Computed values

Formula	Space group	System	Method	Remark	Result
TaCoIr2	P4/mmm	-	DFT-r2SCAN	-	ε2^inter(0.5 eV) 50; ε2^inter(0.75 eV) 57; ε2^inter(1 eV) 40; ε2^inter(1.25 eV) 27; ε2^inter(1.5 eV) 25; ε2^inter(2 eV) 28
MoNb2N3	P63/mmc	-	DFT-PBEsol	-	softest optical mode frequency at q = 0 (negative if unstable) 75.40 cm⁻¹; ab-plane electron-phonon resistivity at 300 K 21.76 μΩ·cm; ρph(300 K) along c 123.3 μΩ·cm; electron-phonon coupling strength λ 0.429; conduction-electron mean free path at 300 K 6.379 nm
MgHg2S3	Imm2	-	r²SCAN+rVV10	without LO-TO splitting	highest Γ-point phonon frequency 356 cm⁻¹
AgCuHgSiSe4	I-4	(101) face, terminated by a half layer of Hg, with Se beneath	DFT-r2SCAN	-	averaged surface energy E_surf 0.30 J/m2; isotropic part of the mean tensile surface stress -0.1 N/m
CsTl3Br8	P-3m1	-	r²SCAN+rVV10	-	CBM effective mass 0.41 m_e
La4Zn3Ga	R-3m	-	optB88-vdW	-	calculated bandgap energy 0.00 eV
CeHCl5	C2/c	-	r²SCAN+rVV10	-	main component Vzz of the EFG tensor at Ce -17.3 ×10²¹ V/m²; asymmetry parameter of the electric field gradient at Ce 0.50; main component Vzz of the EFG tensor at H 0.61 ×10²¹ V/m²; asymmetry parameter of the electric field gradient at H 0.08; magnitude of CQ(H) 0.042 MHz; highest nuclear quadrupole resonance frequency of hydrogen 0.032 MHz
MgAl2O4	P3m1	-	DFT-r2SCAN	-	single-crystal elastic constant C11 381 GPa; single-crystal elastic constant C12 125 GPa; single-crystal elastic constant C13 96.5 GPa; single-crystal elastic constant C33 397 GPa; single-crystal elastic constant C44 95.5 GPa; single-crystal elastic constant C14 40.4 GPa
Na3ScSi2O7	Pnma	-	DFT-r2SCAN	-	CBM effective mass 0.59 m_e
Sr2MoO5	P21/c	-	DFT-r2SCAN	-	mean atomic volume 13.8 Å^3/atom
elpasolite Rb2NaYF6	Fm-3m	-	DFT-r2SCAN	-	B0 41 GPa
NaScSiO4	Pnma	-	r²SCAN shifted to the HSE06 gap	-	refractive index at 589 nm for light polarized along a 1.75; refractive index n along [010] at λ = 589 nm 1.73; refractive index at 589 nm for light polarized along c 1.71